DFT results

Formula & Space group & Functional & Lowest q = 0 optical phonon frequency ν_opt (minus sign if imaginary) [cm-1] \\
\hline
tetragonal Al3 Co4 Fe1 & #123 & DFT (r2SCAN) & 127.5 \\